formula; symmetry; functional; result
γ-In2Se3; P61; r2SCAN+rVV10; "unit cell volume 868.5 Å³; number of formula units Z 6"
PtLi2Si; P42/mmc; DFT-r2SCAN; "unit cell volume (8 atoms) 101.6 Å³; volume per atom 12.70 Å³"
Al3Rh; Pm-3m; MACE-MPA-0 (machine-learned potential); cell volume (4 atoms) 57.46 Å³
Ta3ZrBe8; Fmmm; DFT-PBEsol; "cell volume V 560.7 Å³; number of atoms in the cell 48"
Tc2Ba3O7; I4/mmm; DFT-r2SCAN; "cell volume (Z = 2) 349.0 Å³; volume per atom 14.54 Å³"
MgCs2Br4; I4/mmm; r2SCAN+rVV10; "unit cell volume 502.3 Å³; number of atoms in the cell 14"
Zn2CdHgSe4; I-42m; DFT-HSE06; "unit cell volume 417.3 Å³; number of formula units Z 2; volume per atom 26.08 Å³"
YIrSi3; I4mm; PET-OMat-S (machine-learned potential); volume of the conventional unit cell (Z = 2) 172.7 Å³
Zn2SSe; Cm; vdW-DF-cx; "conventional cell volume 336.2 Å³; number of atoms in the cell 16"
SnZr3; Cmcm; DFT-r2SCAN; volume of the conventional unit cell (Z = 4) 357.6 Å³
InAu2EuLu; P42/mnm; PBE+U; cell volume (Z = 4) 492.8 Å³
wurtzite BSb; -; DFT-PBEsol; volume of the conventional unit cell (4 atoms) 71.47 Å³
AuPtPdHf; F222; PET-OMAD-S (machine-learned potential); unit cell volume (Z = 4) 260.1 Å³
Sc2LuYO6; I-42m; DFT-PBE; conventional cell volume (Z = 2) 249.2 Å³
MgCaO2; Pmmn; DFT-r2SCAN; "cell volume V (8 atoms) 92.64 Å³; volume per atom 11.58 Å³"
Sr2ZrTiO6; Fm-3m; DFT-PBE; "volume of the conventional unit cell 532.5 Å³; number of atoms in the cell 40; volume per atom 13.31 Å³"